Simulation summary

With r²SCAN, we obtain for SnGeSi5C5 in Cm a unit-cell volume of 403.3 Å³ and a number of formula units Z of 2.
With GGA-PBEsol, we obtain for Ir3Sn7 in Im-3m a unit-cell volume of 826.7 Å³ and a number of atoms in the cell of 40.
Calculations on Zr2Ta3Fe in R-3m with r²SCAN yield a unit-cell volume (hexagonal axes) of 334.9 Å³, a number of atoms in the cell of 18 and a volume per atom of 18.61 Å³.
With HISS, we obtain for AgZr3 in I4/mmm a unit-cell volume of 172.8 Å³ and a number of formula units Z of 2.